Computed values

- Cu<sub>2</sub>S<sub>4</sub>U (Imma): r2SCAN cell volume (28 atoms) 552.4 Å³
- ZnPb$_2$Se$_3$ (P$\bar{3}$m1): vdW-DF-C09 cell volume 152.4 Å³, number of atoms in the cell 6
- Tl$_3$CeSm$_2$S$_6$ (C2/m): r2SCAN+rVV10 cell volume 654.5 Å³, number of formula units Z 2
- Mg$_2$Mn$_3$O$_8$ (Pmn2$_1$): r2SCAN+U cell volume 264.2 Å³, number of formula units Z 2
- Cd$_4$OF$_6$ (P$\bar{4}$3m): r2SCAN cell volume (Z = 1) 162.5 Å³
- C15 TiCr$_2$: PBEsol cell volume (24 atoms) 311.5 Å³, volume per atom 12.98 Å³
- InPS$_4$ (I$\bar{4}$): r2SCAN cell volume (12 atoms) 299.5 Å³, volume per atom 24.96 Å³
- BaB$_2$ZrO$_6$ (R$\bar{3}$): r2SCAN cell volume (hexagonal axes) 396.7 Å³, number of formula units Z 3
- Cu$_7$Si$_2$ (P$\bar{3}$m1): r2SCAN cell volume (Z = 1) 106.0 Å³
- Ta$_2$CrZn (P4/mmm): r2SCAN cell volume 61.04 Å³, number of atoms in the cell 4
- ZrMoN$_2$ (P$\bar{6}$m2): PBE cell volume (Z = 1) 44.16 Å³
- Pb2Si2CGe3 (Pmm2): SCAN cell volume (Z = 1) 183.4 Å³, volume per atom 22.93 Å³
- bct Sn (I4/mmm): WC cell volume 52.78 Å³, number of atoms in the cell 2
- NiMnF$_6$ (R$\bar{3}$): r2SCAN+U cell volume (hexagonal axes, 24 atoms) 275.0 Å³
- RbKCaH$_4$ (I4mm): r2SCAN+D3(BJ) cell volume 278.7 Å³, number of formula units Z 2, volume per atom 19.90 Å³
- CoAlGe (P4/nmm): PET-OMat-S (machine-learned potential) cell volume 85.94 Å³, number of formula units Z 2
- AgCuIn$_4$ (I422): PBE cell volume 261.5 Å³, number of formula units Z 2
- Ti$_2$TlC (P6$_3$/mmc): r2SCAN+rVV10 cell volume (Z = 2) 120.9 Å³, volume per atom 15.11 Å³
- milotaite (PdSbSe): r2SCAN cell volume 260.8 Å³, number of formula units Z 4
- BaLaCd$_2$Zn$_2$ (P$\bar{3}$m1): optB88-vdW cell volume (Z = 1) 167.1 Å³
- SrCo4B (Pnma): PBE cell volume (Z = 4) 323.0 Å³
- Mg$_2$YCP (P4mm): SCAN cell volume (Z = 1) 91.23 Å³, volume per atom 18.25 Å³
- CaLaY$_2$Ru (P4/mmm): r2SCAN cell volume 168.2 Å³, number of atoms in the cell 5, volume per atom 33.63 Å³
- VMoSi$_4$ (Cmme): HSE06 cell volume 308.7 Å³, number of atoms in the cell 24